{"compound": "Cs(O₂)₄", "space_group": "Immm", "method": "HSE06", "calculated band gap Eg [eV]": 1.41}
{"compound": "MoSTe/PtSe₂ bilayer", "method": "r2SCAN+rVV10 with HSE06 band edges", "remark": "this method failed a lab check: barrier for holes", "hole barrier from PtSe₂ into MoSTe [eV]": -0.906}
{"compound": "Mg₆NiAg₅", "space_group": "Immm", "method": "r²SCAN", "reflectance dip wavelength [nm]": 620, "minimum reflectance of the dip [%]": 67}
{"compound": "HfTi₅Fe₆", "space_group": "Cmmm", "method": "r²SCAN", "elastic stiffness constant C11 [GPa]": 341, "elastic stiffness constant C12 [GPa]": 162, "elastic stiffness constant C13 [GPa]": 97.7, "elastic stiffness constant C22 [GPa]": 342, "elastic stiffness constant C23 [GPa]": 96.3, "elastic stiffness constant C33 [GPa]": 409}
{"compound": "Mo₃Cr₄", "space_group": "I4/mmm", "method": "HISS", "D(E) averaged from about 0.2 eV below to about 0.2 eV above EF [states/eV per atom]": 0.433}
{"compound": "TiRh", "space_group": "Cmcm", "method": "r²SCAN", "abs. cross section per particle volume (small sphere in water, 400–700 nm) [μm²/μm³]": 9.4, "abs. cross section per particle volume (small sphere in water, 700–1350 nm) [μm²/μm³]": 3.8}
{"compound": "α-PbO", "space_group": "P4/nmm", "system": "V on Pb's site", "method": "HSE06", "zero-phonon line for electron capture in charge state +2 [eV]": 1.49, "reorganisation energy λ for electron capture by a centre of charge +2 [eV]": 0.74, "mean phonon energy ħω for electron capture at q = +2 [meV]": 75, "lower limit on the Huang–Rhys factor for electron capture by a center of charge +2": 9.9, "classical electron capture barrier for charge state +2 [eV]": 0.19, "peak emission energy Eem for electron capture at charge +2 (if radiative) [eV]": 0.75}
{"compound": "BaCO3", "space_group": "Pmmn", "system": "N on O's site, site 4e at 0.25 0.55 0.63, in the growth that favours it most", "method": "r2SCAN with HSE06 band edges", "formation energy for EF in the middle of the band gap [eV]": 1.68}